Calculated properties

With r2SCAN+rVV10, we obtain for a C16H12CdCl2N4O2(0 0 1) slab (C2/c) (top layer H, then H and H, from the bulk band edges) a conduction band minimum below the vacuum level of 2.33 eV.
With EV93, we obtain for a NiTi2O5(0 0 1) slab (Cmcm) (9.8 Å film) a conduction band minimum below the vacuum level of 3.28 eV.
Calculations on the (010) surface of Ga4GeS7 (Pc) (ending in GaS over Ge, from the bulk band edges) with r²SCAN yield a conduction band minimum below the vacuum level of 3.55 eV.
Calculations on an arsenopyrite-type FeSbS(1 0 0) slab (top layer Sb, then Fe, from the bulk band edges) with HSE06 yield a conduction band minimum below the vacuum level of 3.90 eV.
Calculations on a BaSi6ON8(1 1 0) slab (Imm2) (top layer a half layer of Ba, then N, from the bulk band edges) with HSE06 yield a conduction band minimum below the vacuum level of -0.10 eV.
With HSE06, we obtain for the (011) surface of GaPO4 (C2221) (ending in 2 O over O, from the bulk band edges) a conduction band minimum below the vacuum level of 3.74 eV.
Calculations on a SrAg2Te2(0001) slab (P-3m1) (top layer Ag, then Te, from the bulk band edges) with HSE06 yield a conduction band minimum below the vacuum level of 3.39 eV.
With HSE06, we obtain for an ordered W0.5Mo0.5O3(1 0 0) slab (Amm2) (top layer a half layer of O, then MoO2, from the bulk band edges) a conduction band minimum below the vacuum level of 5.75 eV.
Calculations on a BaTi2O5(1 0 0) slab (C2/m) (top layer O, then TiO, from the bulk band edges) with r²SCAN yield a conduction band minimum below the vacuum level of 3.81 eV.
With PBEsol, we obtain for a CdSeO4(1 0 0) slab (Pmn21) (9.9 Å film) a conduction band minimum below the vacuum level of 5.81 eV.
Calculations on the (110) surface of Ca5TeSe4 (I4/m) (ending in CaSe over CaSe and CaSe, from the bulk band edges) with HSE06 yield a conduction band minimum below the vacuum level of 2.26 eV.
Calculations on an ordered LiBa0.5Sr0.5Sb(11-20) slab (P-3m1) (12.1 Å film) with LDA yield a conduction band minimum below the vacuum level of 2.84 eV.
With WC, we obtain for the (001) surface of Pb2O3 (Pnma) (11.7 Å film) (remark: doubtful: the cells may differ in a second way, such as a distortion that only some of them made, so their differences needn't come from the stated change) a conduction band minimum below the vacuum level of 3.88 eV.
With r²SCAN, we obtain for the (010) surface of SrSi6N8 (Imm2) (ending in 2 N over N, from the bulk band edges) a conduction band minimum below the vacuum level of 2.42 eV.
Calculations on an AgC5O3NH4S(1 0 1) slab (C2) (top layer O, then H, from the bulk band edges) with HSE06 yield a conduction band minimum below the vacuum level of 3.09 eV.
Calculations on the (001) surface of Sc2IrO6 (P42/mnm) (ending in Sc over 2 O, from the bulk band edges) with r²SCAN yield a conduction band minimum below the vacuum level of 3.93 eV.